We ran r²SCAN on rhombohedral ScMgB (scandium magnesium boride) (space group R-3m) and found that its Mg quadrupolar coupling constant C$_{Q}$ (absolute value) is 3.44 MHz, its max. NQR freq. (Mg) is 1.03 MHz, its principal component of the electric field gradient at the boron site is 0.19 ×10²¹ V/m², its B-site field-gradient asymmetry parameter is 0.00, its B quadrupolar coupling constant C$_{Q}$ (absolute value) is 0.188 MHz and its max. NQR freq. (B) is 0.094 MHz.

We ran r²SCAN+rVV10 on monoclinic GeHgRbSe$_{3}$ (space group C2/m) and found that its Ge quadrupolar coupling constant C$_{Q}$ (absolute value) is 32.3 MHz and its max. NQR freq. (Ge) is 5.32 MHz.

We ran r²SCAN on monoclinic GaLiSSe (space group Cc) and found that its S quadrupolar coupling constant C$_{Q}$ (absolute value) is 17.5 MHz and its max. NQR freq. (S) is 9.88 MHz.

When hexagonal intermetallic Mg$_{2}$CuIn (space group P6$_{3}$/mmc) is calculated with r²SCAN, the Cu quadrupolar coupling constant C$_{Q}$ (absolute value) is 4.08 MHz, the max. NQR freq. (Cu) is 2.04 MHz, the principal component of the electric field gradient at the indium site is 19.9 ×10²¹ V/m², the In-site field-gradient asymmetry parameter is 0.00, the In quadrupolar coupling constant C$_{Q}$ (absolute value) is 371 MHz and the max. NQR freq. (In) is 61.8 MHz.